compound & symmetry & system & functional & remark & formation energy [eV] \\
\hline
CsThCuPo3 & Cmcm & neutral Cu vacancy, Cu-rich & r2SCAN+rVV10 & - & 0.59 \\
Mg3TeSe2 & Cc & V_Mg^{×} defect, magnesium-rich environment & r2SCAN & - & 4.57 \\
InLaSr2Te4 & P2/m & V_Te^{×} defect (next to 1 In, 2 La and 3 Sr), 32-atom simulation cell, with respect to the elemental phases & r2SCAN+rVV10 & - & 4.37 \\
BaZnPF & P4/nmm & neutral F vacancy, F-rich & r2SCAN & - & 5.78 \\
SnGdO & P4/nmm & V_Gd^{×} defect, 24-atom simulation cell, with respect to the elemental phases & r2SCAN & doubtful: it includes the strain energy of another functional's geometry & 6.60 \\
half-Heusler NiZrGe & F-43m & V_Ni^{×} defect, nickel-rich environment & r2SCAN & - & 1.40 \\
ZnCaBaTe3 & Cmcm & Ba_Ca^{×} defect, 36-atom simulation cell, with respect to the elemental phases & PET-OMat-S+D3(BJ) (machine-learned potential) & - & 0.36 \\
Zn2YBaGe2 & P63/mmc & Ba_Y^{×} defect, 36-atom simulation cell, with respect to the elemental phases & PBEsol & - & 1.31 \\
GaPdU & P31m & V_U^{×} defect, 27-atom simulation cell, with respect to the elemental phases & r2SCAN & doubtful: it includes the strain energy of another functional's geometry & 2.05 \\
W3MoS2Te6 & Pmm2 & neutral W vacancy (site 3 of 3), 24-atom cell, from the pure elements & SevenNet-0 (machine-learned potential) & doubtful: it includes the strain energy of another functional's geometry & 0.82 \\
Zn2Na2O3 & P43212 & V_O^{×} defect, O-rich growth, Wyckoff site 8b at x = 0.01, y = 0.74, z = 0.59 & r2SCAN & - & 4.14 \\
Ti4BaKSi8O24 & C2/m & V_O^{×} defect, oxygen-rich environment & r2SCAN & - & 4.26 \\